Computed values

According to r2SCAN+U, La2ScVO6 (P21/c) has a mean vibrational wavenumber of the La sublattice of 127 1/cm, a mean vibrational wavenumber of the Sc sublattice of 307 1/cm, a mean vibrational wavenumber of the V sublattice of 303 1/cm and a mean vibrational wavenumber of the O sublattice of 385 1/cm.
At the r2SCAN meta-GGA level, ScAl$_{3}$ (scandium trialuminide) (P6$_{3}$/mmc) shows an ω$_{p}$ of 4.3 eV, a ⟨v_F²⟩^(1/2) of 0.72 ×10⁶ m/s, a density of states at the Fermi level for both spins of 0.24 per eV per atom, an electron-phonon interaction constant λ$_{el}$-ph of 0.19, an electron–phonon transport coupling constant λ$_{tr}$ of 0.20 and a median phonon energy weighted by α_tr²F(ω)/ω of 30 meV.
At the r2SCAN+rVV10 with HSE06 band edges level, C2/c Ba$_{2}$ZnO$_{3}$(001) on Fm$\bar{3}$m MgO(100) shows a valence band offset ΔE$_{v}$ (positive if lower in the substrate) of 0.47 eV and a conduction band offset ΔE$_{c}$ (positive if lower in the substrate) of -1.75 eV.
At the r2SCAN meta-GGA level, YGdB$_{8}$ (Cmmm) shows a ρλ product along the least favorable axis of 47.9 ×10⁻¹⁶ Ω m².
According to r2SCAN meta-GGA, SnZn$_{5}$Y$_{6}$ (Cmmm) has an interband contribution to ε$_{2}$ at 0.5 eV of 31, an interband contribution to ε$_{2}$ at 0.75 eV of 11, an interband contribution to ε$_{2}$ at 1 eV of 12, an interband contribution to ε$_{2}$ at 1.25 eV of 23, an interband contribution to ε$_{2}$ at 1.5 eV of 27 and an interband contribution to ε$_{2}$ at 2 eV of 22.
At the r2SCAN meta-GGA level, InNi$_{2}$Y$_{2}$ (Cmmm) shows an unscreened plasma energy of the conduction electrons of 4.37 eV, a minimum unscreened plasma energy over polarizations of 2.66 eV, a position of the lowest plasmon resonance of 13.36 eV, a −ε$_{1}$/ε$_{2}$ at 633 nm of 0.30, an absorptance averaged over the solar spectrum in the opaque limit of 41 % and a visible light transmittance of a 10 nm film of 30 %.
At the r2SCAN meta-GGA level, the (100) surface of zircon-type LuVO4 (I41/amd) shows a surface electron affinity at the semilocal level of 4.67 eV and a semilocal ionisation potential IP = E$_{vac}$ − E$_{V}$ of 8.10 eV.
At the r2SCAN meta-GGA level, neutral Cu on the Ga site (Cu$_{\mathrm{Ga}}$) in Ga$_{3}$CuPt$_{2}$ (R$\bar{3}$c) (24-atom cell, from the pure elements) shows an E$_{f}$ of 1.2 eV.
According to mBJ, ZnBeSe$_{2}$ (Pna2$_{1}$) (at 3 GPa) has a computed band gap of 3.9 eV.
At the r2SCAN meta-GGA level, VTi$_{4}$B$_{6}$ (Cmmm) shows a ρλ product along the least favorable axis of 27.5 ×10⁻¹⁶ Ω m².
According to r2SCAN+U, WAlO$_{4}$ (C2/m) has a bulk modulus divided by modulus of rigidity of 1.73, a compressional wave velocity of 7.82 km s⁻¹, a shear-wave speed c$_{s}$ of 4.47 km s⁻¹, an average elastic wave velocity v$_{m}$ of 4.97 km s⁻¹, a Debye temp. of 688 K and a κ$_{ph}$,min of 2.0 W/mK.
At the DFT-LDA level, K$_{2}$NaF$_{3}$ (I4/mmm) shows a min. optical phonon freq. at Γ (imag. as negative) of 75.77 1/cm.